Calculated properties

r2SCAN meta-GGA predicts that Sn3O4 (tin oxide) [Pbam] has a calculated volume deformation potential of the minimum direct band gap of 5.88 eV.